Computed values

| Formula | Symmetry | Method | Result |
|---|---|---|---|
| tetragonal intermetallic BaZn₂Al₆ | P4/mmm | r2SCAN meta-GGA | conventional cell volume 178.7 Å³; number of formula units Z 1 |
| orthorhombic intermetallic NbVAu₈ | Cmmm | HSE06 hybrid DFT | volume of the conventional unit cell 346.2 Å³; number of atoms in the cell 20 |
| rhombohedral lanthanum protactinium sulfide (LaPaS₄) | R3̄m | r2SCANh | conventional cell volume (hexagonal axes, Z = 3) 435.2 Å³; volume per atom 24.18 Å³ |
| trigonal Pb3 Se1 Te2 | P3̄m1 | MACE-MPA-0 (machine-learned potential) | cell volume 201.9 Å³; number of formula units Z 1 |
| orthorhombic intermetallic Zr₆FeRh₅ | Cmmm | r2SCAN meta-GGA | unit cell volume 420.2 Å³; number of atoms in the cell 24; volume per atom 17.51 Å³ |
| MgZn3Ge2O8 | R-3m | DFT (PBEsol) | cell volume V (hexagonal axes) 431.8 Å³; number of atoms in the cell 42; volume per atom 10.28 Å³ |
| Hf3Zn | Pm-3m | SG4 | conventional cell volume 77.10 Å³; number of atoms in the cell 4; volume per atom 19.28 Å³ |
| orthorhombic intermetallic Ta₃WNi₂ | Fmm2 | HSE06 hybrid DFT | conventional cell volume (Z = 4) 360.9 Å³ |
| tetragonal titanium copper boride (Ti₂CuB₂) | P4/mbm | rMS-RPBEl | conventional cell volume (Z = 2) 108.3 Å³ |
| Zr8Cu | I4/mmm | r2SCAN meta-GGA | unit cell volume 394.2 Å³; number of formula units Z 2; volume per atom 21.90 Å³ |
| tetragonal intermetallic Ti₂GaSn | I4̄m2 | HSE06 hybrid DFT | cell volume V (8 atoms) 138.9 Å³; volume per atom 17.37 Å³ |
| orthorhombic cesium rubidium zinc oxide (CsRbZnO₂) | Ima2 | r2SCAN meta-GGA | volume of the conventional unit cell (Z = 4) 414.4 Å³; volume per atom 20.72 Å³ |
| Y4Cu4Se3STe4 | Pm | r2SCAN meta-GGA | unit-cell volume 422.0 Å³; number of atoms in the cell 16 |
| hexagonal C1 N5 Nb6 | P6̄m2 | SOGGA | unit cell volume 127.8 Å³; number of formula units Z 1; volume per atom 10.65 Å³ |
| tetragonal yttrium lutetium vanadium oxide (YLuV₂O₈) | I4̄ | r2SCAN+D3(BJ)-ATM | unit cell volume (Z = 2) 275.5 Å³ |
| Cs2AgGeBr5Cl | I4mm | HSE03 | cell volume V 643.7 Å³; number of atoms in the cell 20 |
| Sr4GeSn | R-3m | DFT (PBEsol) | unit cell volume (hexagonal axes, 18 atoms) 698.4 Å³; volume per atom 38.80 Å³ |
| orthorhombic Ag6 Al6 Mo1 Ti2 W1 | Fmmm | r2SCAN meta-GGA | unit cell volume 1034 Å³; number of formula units Z 4 |
| tetragonal beryllium vanadium oxide (BeV₂O₆) | I4₁/acd | DFT (PBEsol) | unit cell volume 1184 Å³; number of atoms in the cell 72 |
| orthorhombic C1 N1 Ta1 V1 | Imm2 | r2SCAN meta-GGA | volume of the unit cell (8 atoms) 80.09 Å³ |
| simple cubic bismuth | Pm3̄m | BLYP | cell volume V (1 atom) 38.00 Å³ |
| KGd(SO4)2 | P-1 | r2SCAN meta-GGA | cell volume 324.5 Å³; number of formula units Z 2; volume per atom 13.52 Å³ |
| tetragonal strontium platinum magnesium silicide (SrPtMg₂Si) | I4mm | PET-OMAD-S (machine-learned potential) | volume of the unit cell 217.2 Å³; number of formula units Z 2 |
| B11 TiAu | P4/nmm | vdW-DF3-opt1 | volume of the conventional unit cell 66.29 Å³; number of formula units Z 2; volume per atom 16.57 Å³ |
| orthorhombic stannous fluoride | - | r2SCAN+rVV10 | conventional cell volume 204.1 Å³; number of formula units Z 4 |
| tetragonal Ge1 Si2 Sn1 | P4̄m2 | r2SCAN+rVV10 | cell volume V 96.53 Å³; number of atoms in the cell 4 |
| cubic intermetallic MgNi₂Al | Fm3̄m | MACE-MPA-0 (machine-learned potential) | volume of the unit cell 208.2 Å³; number of formula units Z 4 |
| orthorhombic intermetallic Fe₂Co₃PdNi₂ | Pmmm | DFT (PBEsol) | unit cell volume 89.38 Å³; number of formula units Z 1 |
| trigonal Al1 As3 Sb2 | P3̄m1 | DFT-LDA | cell volume 131.4 Å³; number of atoms in the cell 6; volume per atom 21.90 Å³ |
| monoclinic Al3 As2 In1 Sb2 | Cm | PET-OMat-S (machine-learned potential) | unit cell volume (16 atoms) 451.0 Å³ |
| orthorhombic Ca3 S1 Si1 | Imma | MACE-MPA-0+D3(BJ) (machine-learned potential) | cell volume V (Z = 4) 541.7 Å³; volume per atom 27.08 Å³ |
| monoclinic cesium rubidium sulfide (Cs₃Rb₅S₄) | Pm | r2SCAN meta-GGA | unit-cell volume 452.7 Å³; number of atoms in the cell 12 |